Calculated properties

Zn2TeS [P-4m2] was studied in r2SCAN+rVV10, where its unit-cell volume equals 94.38 Å³ and its number of formula units Z equals 1. Within PBE, In2PSb [P-4m2] is found to have a unit-cell volume of 124.8 Å³, a number of formula units Z of 1 and a volume per atom of 31.21 Å³. Within SevenNet-l3i5 (machine-learned potential), PbNdZnTaO6 [F-43m] is found to have a volume of the conventional unit cell of 527.3 Å³ and a number of formula units Z of 4. Within TM, NiSi2 [Pnnm] is found to have a unit cell volume (Z = 2) of 78.75 Å³ and a volume per atom of 13.12 Å³. SrNiAl2 [Cmcm] was studied in r2SCAN+rVV10, where its volume of the conventional unit cell (16 atoms) equals 329.9 Å³. SrRuGa [P4/nmm] was studied in PBEsol, where its unit cell volume equals 138.7 Å³, its number of atoms in the cell equals 6 and its volume per atom equals 23.12 Å³. TlPaOS2 [P4/mmm] was studied in r2SCAN, where its conventional cell volume (5 atoms) equals 120.3 Å³. SrZnO2 [Pnma] was studied in r2SCAN, where its volume of the unit cell equals 220.0 Å³ and its number of formula units Z equals 4. V3AsP2 [Cmcm] was studied in optB88-vdW, where its volume of the unit cell (Z = 4) equals 342.9 Å³. YC6 [Pm-3m] was studied in SCAN, where its unit cell volume (7 atoms) equals 67.21 Å³. Within r2SCAN, LiBeBO3 [P-6c2] is found to have a cell volume of 101.9 Å³ and a number of formula units Z of 2. body-centered cubic Mo was studied in r2SCAN, where its conventional cell volume (2 atoms) equals 31.30 Å³ and its volume per atom equals 15.65 Å³. Within PBE, 8H-SiC [P63mc] is found to have a volume of the unit cell of 169.0 Å³ and a number of formula units Z of 8. BiP3Se2Te4 [Imm2] was studied in PBEsol, where its volume of the conventional unit cell equals 487.8 Å³, its number of formula units Z equals 2 and its volume per atom equals 24.39 Å³. Within r2SCAN, LiBaAlF6 [P21/c] is found to have a unit cell volume (36 atoms) of 460.1 Å³. Within r2SCAN, Ca3La2Ag3SbF18 [P3] is found to have a unit cell volume (27 atoms) of 368.0 Å³. Within PBEsol, LiHg3Ga3Bi [P4mm] is found to have a volume of the unit cell of 171.1 Å³ and a number of atoms in the cell of 8. Within r2SCAN, ordered Sn0.5Ge0.5 [I212121] is found to have a cell volume of 460.2 Å³ and a number of atoms in the cell of 16. InGa4P2N2Sb [Cm] was studied in PBEsol, where its volume of the conventional unit cell (Z = 2) equals 368.0 Å³ and its volume per atom equals 18.40 Å³. Y3Au2Al [P4/mmm] was studied in HSE12+SOC, where its cell volume (6 atoms) equals 139.3 Å³. Within SevenNet-l3i5 (machine-learned potential), MgCd2Zn3O6 [Cm] is found to have a unit-cell volume of 331.7 Å³ and a number of formula units Z of 2. Al3PAs2 [I-4m2] was studied in r2SCAN, where its unit cell volume (12 atoms) equals 264.4 Å³. Al4Co4Ni4Cu3Ag [Immm] was studied in PBEsol, where its unit cell volume (Z = 2) equals 367.6 Å³. Hf3Co2Ge3 [Cmcm] was studied in PBEsol, where its unit cell volume (Z = 4) equals 497.9 Å³.